Simulation summary

delafossite YCuO2 (R-3m) by r²SCAN → slope of the VB edge energy vs. temperature at T = 300 K in a fixed cell 0.22 meV/K, zero-point renormalization of the valence band maximum at fixed lattice parameters 170 meV, fixed-lattice ΔE_VBM(300 K) 214 meV
cubic Hf3N4 (I-43d) by r²SCAN → fixed-lattice dE_CBM/dT at 300 K -0.05 meV/K, fixed-lattice zero-point renormalisation of the conduction band edge -48 meV, CBM renormalization at 300 K without thermal expansion -54 meV